Ho3Mg2Sb4 (No. 166) (element: Mg) was studied in r²SCAN, with a core hole, where its mean Mg 2p3/2 BE (with core hole) equals 51.05 eV and its range of Mg 2p3/2 core-level binding energies across sites equals 0.00 eV.